Formula & Symmetry & Method & Result \\
\hline
orthorhombic LiNO₂ & #38 & r2SCAN & volume of the conventional unit cell (Z = 2) 96.51 Å³ \\
Zn$_{3}$LaGe & I4mm, tetragonal & PBEsol & volume of the conventional unit cell 187.1 Å³; number of atoms in the cell 10 \\
W2TaGeSi5 & Cm & PBE & volume of the conventional unit cell 258.0 Å³; number of atoms in the cell 18 \\
SrO & P4/nmm & PBE+D3(BJ) & volume of the conventional unit cell 66.70 Å³; number of formula units Z 2; volume per atom 16.68 Å³ \\